First-principles data

## SrAu$_2$In$_4$ (Cmmm)
DFT (r2SCAN) results
mean Bader charge (Sr): 1.48 e
mean Bader charge (Au): -1.00 e
mean Bader charge (In): 0.13 e

## LaMnNiP$_2$ (I$\bar{4}$m2)
DFT (r2SCAN) results
mean Bader charge (La): 1.58 e
mean Bader charge (Mn): 0.80 e
mean Bader charge (Ni): 0.00 e
mean Bader charge (P): -1.19 e

## WRuIr2 (Ama2)
DFT (r2SCAN) results
mean Bader charge (W): 1.22 e
mean Bader charge (Ru): -0.10 e
mean Bader charge (Ir): -0.56 e

## Rb3NaZn2F8 (P-3m1)
DFT (r2SCAN) results
mean Bader charge (Rb): 0.91 e
mean Bader charge (Na): 0.90 e
mean Bader charge (Zn): 1.43 e
mean Bader charge (F): -0.81 e

## Cu3SiSeS3 (Cm)
DFT (r2SCAN) results
mean Bader charge (Cu): 0.56 e
mean Bader charge (Si): 2.47 e
mean Bader charge (Se): -0.87 e
mean Bader charge (S): -1.10 e

## ZrTi$_2$H$_4$ (Fd$\bar{3}$m)
DFT (r2SCAN) results
mean Bader charge (Zr): 1.27 e
mean Bader charge (Ti): 1.19 e
mean Bader charge (H): -0.91 e

## MnSe$_3$O$_9$ (Cc)
r²SCAN+U results
mean Bader charge (Mn): 1.67 e
mean Bader charge (Se): 2.62 e
mean Bader charge (O): -1.06 e

## Ca$_2$Pd$_6$InB (C2/m)
DFT (r2SCAN) results
mean Bader charge (Ca): 1.44 e
mean Bader charge (Pd): -0.56 e
mean Bader charge (In): 0.25 e
mean Bader charge (B): 0.24 e

## Pt$_5$In (Cmmm)
DFT (r2SCAN) results
mean Bader charge (Pt): -0.23 e
mean Bader charge (In): 1.17 e

## BaZn$_9$Al$_2$ (I4$_1$/amd)
DFT (r2SCAN) results
mean Bader charge (Ba): 1.16 e
mean Bader charge (Zn): -0.29 e
mean Bader charge (Al): 0.74 e

## AcGa3(BO3)4 (R32)
DFT (r2SCAN) results
mean Bader charge (Ga): 2.09 e
mean Bader charge (Ac): 2.36 e
mean Bader charge (B): 2.42 e
mean Bader charge (O): -1.52 e

## La3CoGa3Si2 (P-62m)
DFT (r2SCAN) results
mean Bader charge (La): 1.34 e
mean Bader charge (Co): -0.58 e
mean Bader charge (Ga): -0.28 e
mean Bader charge (Si): -1.30 e

## Lu$_4$B$_3$C$_4$ (P$\bar{1}$)
DFT (r2SCAN) results
mean Bader charge (Lu): 1.82 e
mean Bader charge (B): 0.74 e
mean Bader charge (C): -2.38 e

## HfTaCo (Fmmm)
DFT (r2SCAN) results
mean Bader charge (Hf): 1.09 e
mean Bader charge (Ta): 0.40 e
mean Bader charge (Co): -1.48 e

## CuCrTiS$_4$ (P2)
DFT (r2SCAN) results
mean Bader charge (Cu): 0.65 e
mean Bader charge (Cr): 1.38 e
mean Bader charge (Ti): 1.85 e
mean Bader charge (S): -0.97 e

## Na3Tb2ScTe6 (C2/m)
r²SCAN+rVV10 results
mean Bader charge (Na): 0.85 e
mean Bader charge (Tb): 1.78 e
mean Bader charge (Sc): 1.73 e
mean Bader charge (Te): -1.31 e